- orthorhombic HgZn2Si3As6 (Fdd2): DFT-r2SCAN bulk modulus K 74 GPa
- orthorhombic AlMoO4 (Cmmm), T = 600 K: r2SCAN+U median mean free path of heat carriers 12 nm, median speed of heat-carrying phonons 4.4 km s⁻¹, κ-weighted median phonon relaxation time 2.2 ps
- tetragonal U2AuSb4 (P-4m2): r2SCAN+rVV10 absolute value of the spin moment μ_S at the U site (SOC included) 2.29 μB
- amorphous Y2O3, La on Y's site, mean over sites, Fermi level at the valence band's top, against double hcp La and hcp Y: DFT-r2SCAN (remark: the same calculation in HSE06 failed its lab check; a learned potential made the glass) formation energy of the defect with charge +1 0.53 eV, formation energy of the defect with charge 0 0.68 eV, formation energy of the defect with charge -1 4.59 eV
- tetragonal TiTaSi2P2 (P4mm): DFT-r2SCAN bulk modulus K 163 GPa
- trigonal MgAl2Ge2 (P-3m1): DFT-r2SCAN E_f -0.1 eV per atom
- KRbHgTe (F-43m): SevenNet-0+D3(BJ) (machine-learned potential) lowest optical phonon frequency at Γ (imaginary shown as negative) 37.60 cm⁻¹
- monoclinic Hg3VS2F6 (C2/m), T = 300 K: r2SCAN+U+rVV10 phonon thermal conductivity along the a axis 0.98 W/m·K, b-direction phonon thermal conductivity k_ph 1.4 W/m·K, lattice thermal conductivity κ_l in the c direction 0.81 W/m·K